First-principles data

* Fr2AgAsS4 [P-1]: r2SCAN+rVV10 cell volume 490.6 Å³, number of formula units Z 2
* strontium hydride SrH2 [Fm-3m]: DFT (PBE) unit-cell volume (Z = 4) 201.8 Å³
* Ni7Au [P4/mmm]: EAM (force field) volume of the unit cell (8 atoms) 92.83 Å³
* zinc indium chromium chloride ZnIn2CrCl6 [Cm]: r2SCAN+U+rVV10 unit cell volume (Z = 2) 524.4 Å³, volume per atom 26.22 Å³
* NbSiO4 [Cmmm]: DFT-LDA volume of the unit cell 113.6 Å³, number of formula units Z 2
* potassium cobalt aluminum oxide K2CoAlO4 [C2]: r2SCAN+U volume of the conventional unit cell 468.8 Å³, number of atoms in the cell 32, volume per atom 14.65 Å³
* Mn-In-Al compound Mn5In2Al [I4/mmm]: DFT (PBEsol) unit cell volume 221.2 Å³, number of formula units Z 2
* Ir-Co compound Ir3Co [I4/mmm]: hybrid DFT (HSE06) (remark: doubtful) cell volume V (Z = 2) 109.0 Å³
* ZrNbSi2Bi2 [P4mm]: DFT (PBEsol) cell volume V 119.9 Å³, number of formula units Z 1, volume per atom 19.98 Å³
* Ta-Mn-Ga compound TaMn2Ga [P4/mmm]: SCAN cell volume (4 atoms) 53.02 Å³
* Li2La2Pr4Ga [I4mm]: DFT (r2SCAN) volume of the unit cell (18 atoms) 571.3 Å³
* indium sulfide In3S4 [P-43m]: r2SCAN+rVV10 unit-cell volume 189.6 Å³, number of atoms in the cell 7